Calculated properties

Al$_{13}$AsP$_{10}$Se$_3$ (P3), (10$\bar{1}$0) slab by r²SCAN+rVV10 (remark: may be polar) => surface energy 1.11 J/m²
Y$_4$Se$_2$S (R$\bar{3}$m), (10$\bar{1}$7) slab, outermost layer Y$_2$Se, subsurface S by r²SCAN+rVV10 => surface energy 0.78 J/m²